{"compound": "tetragonal Ag3Ti4", "space_group": "I4/mmm", "method": "DFT (r2SCAN)", "cell volume V [Å³]": 239.5, "number of atoms in the cell": 14}
{"compound": "hexagonal Sn3YN4", "space_group": "P6_3/mmc", "method": "BEEF-vdW", "cell volume V [Å³]": 241.6, "number of atoms in the cell": 16}
{"compound": "trigonal Co2LaMgP2", "space_group": "P-3m1", "method": "BEEF-vdW", "volume of the unit cell [Å³]": 95.41, "number of atoms in the cell": 6, "volume per atom [Å³]": 15.90}
{"compound": "PuSn4Te5", "space_group": "I4/mmm", "method": "r²SCAN+rVV10", "cell volume V [Å³]": 641.8, "number of atoms in the cell": 20}
{"compound": "orthorhombic Cr3MnW2", "space_group": "Amm2", "method": "DFT (r2SCAN)", "cell volume V (12 atoms) [Å³]": 153.9}
{"compound": "monoclinic RuBiTe", "space_group": "P2_1/c", "method": "r²SCAN+rVV10", "unit cell volume (12 atoms) [Å³]": 279.7}
{"compound": "cubic iron (Fe)", "space_group": "Fm-3m", "method": "PET-OMat-S (machine-learned potential)", "volume of the conventional unit cell [Å³]": 41.30, "number of atoms in the cell": 4}
{"compound": "tetragonal SnNbHf2", "space_group": "P4/mmm", "method": "SCAN+rVV10", "cell volume [Å³]": 80.49, "number of formula units Z": 1, "volume per atom [Å³]": 20.12}
{"compound": "Fe3CoPd3Ni5", "space_group": "Pmm2", "method": "MACE-MPA-0 (machine-learned potential)", "conventional cell volume [Å³]": 149.9, "number of formula units Z": 1, "volume per atom [Å³]": 12.49}
{"compound": "cubic AlRu2O4", "space_group": "Fd-3m", "method": "DFT-PBEsol", "volume of the conventional unit cell (Z = 8) [Å³]": 578.8}
{"compound": "tetragonal V2Si", "space_group": "I4/mcm", "method": "DFT (LDA)", "unit cell volume (12 atoms) [Å³]": 152.0, "volume per atom [Å³]": 12.67}
{"compound": "tetragonal GaCu2CaS4", "space_group": "I-42m", "method": "DFT (r2SCAN)", "conventional cell volume [Å³]": 301.3, "number of formula units Z": 2}
{"compound": "hexagonal Ir7Mo", "space_group": "P-6m2", "method": "HSE12s", "cell volume (Z = 1) [Å³]": 111.7, "volume per atom [Å³]": 13.97}
{"compound": "monoclinic Al5PtCo2Cu2", "space_group": "C2/m", "method": "PET-OMat-S (machine-learned potential)", "unit cell volume [Å³]": 258.0, "number of formula units Z": 2}
{"compound": "tetragonal Rh2YAs2", "space_group": "P4/nmm", "method": "DFT-PBEsol", "cell volume V (10 atoms) [Å³]": 172.6}
{"compound": "rhombohedral Ir3B2", "space_group": "R-3c", "method": "DFT (r2SCAN)", "unit-cell volume (hexagonal axes) [Å³]": 351.3, "number of formula units Z": 6}